DFT results

CaHfN2 in R-3m | r²SCAN | E_coh (SOC) 6.24 eV atom⁻¹
KLiHfO3 in Cmcm | r²SCAN | E_coh (SOC) 5.67 eV atom⁻¹
HfFeRhAl in F-43m | r²SCAN | E_coh (SOC) 5.54 eV atom⁻¹
PtC6N4H12Cl2 in P-1 | r2SCAN+rVV10 | E_coh (SOC) 4.19 eV atom⁻¹
Ta3O7F in Cmmm | r²SCAN | E_coh (SOC) 7.03 eV atom⁻¹
YCuW2O8 in P2/c | r²SCAN | E_coh (SOC) 6.28 eV atom⁻¹
Na3TaF8 in C2/c | r²SCAN | E_coh (SOC) 4.82 eV atom⁻¹
NaOsO4 in I41/a | r²SCAN | E_coh (SOC) 4.72 eV atom⁻¹
HfPtSi in F-43m | r²SCAN | E_coh (SOC) 6.39 eV atom⁻¹
Rb2WO4 in C2/m | r²SCAN | E_coh (SOC) 5.28 eV atom⁻¹